Computed values

Task: estimate the r2SCAN meta-GGA result for La2PtCu (space group Pmc21).
Answer: volume of the conventional unit cell (8 atoms) 201.0 Å³

Q: What does PET-OMAD-S (machine-learned potential) give for Cs3KCl2I2 (space group I4/mmm)?
A: The volume of the conventional unit cell (16 atoms) is 751.0 Å³.

Task: estimate the r2SCAN meta-GGA result for TiTaPd (space group P4/nmm).
Answer: volume of the conventional unit cell 97.92 Å³ and number of formula units Z 2

Task: estimate the HSE06 hybrid DFT result for Ta2W2MoN5 (space group P3m1).
Answer: volume of the conventional unit cell 102.7 Å³, number of atoms in the cell 10 and volume per atom 10.27 Å³

Q: What does r2SCAN meta-GGA give for Ti3Co2Ni4Sn3 (space group P-3m1)?
A: The volume of the conventional unit cell (12 atoms) is 168.5 Å³.

Task: estimate the DFT (PBEsol) result for SrAl2GaSi (space group I4mm).
Answer: volume of the conventional unit cell (10 atoms) 201.4 Å³

Task: estimate the rev-vdW-DF2 result for 3R-molybdenum ditelluride.
Answer: volume of the conventional unit cell (hexagonal axes, 9 atoms) 229.4 Å³

Q: What does DFT (PBEsol) give for B1 barium sulfide?
A: The volume of the conventional unit cell is 257.5 Å³ and the number of formula units Z is 4.

Q: What does r²SCAN+rVV10 give for NaN3 (sodium azide) (space group C2/m)?
A: The volume of the conventional unit cell (8 atoms) is 107.9 Å³.

Q: What does HSE06 hybrid DFT give for Ca5Ti2N6 (space group C2/c)?
A: The volume of the conventional unit cell (52 atoms) is 830.4 Å³.

Q: What does DFT (PBEsol) give for In2Ga4AlN7 (space group Imm2)?
A: The volume of the conventional unit cell is 344.6 Å³, the number of formula units Z is 2 and the volume per atom is 12.31 Å³.

Q: What does DFT (PBEsol) give for InSe (indium monoselenide) (space group I4/mcm)?
A: The volume of the conventional unit cell (16 atoms) is 419.6 Å³.